crystal, symmetry, functional, result
tetragonal Sc5GaAl2, "I4/mcm, tetragonal", r²SCAN, net moment 0.0 μB/atom
orthorhombic Pr2Sc3Si4, "Pnma, orthorhombic", r²SCAN, states at the Fermi level 0.79 per eV per atom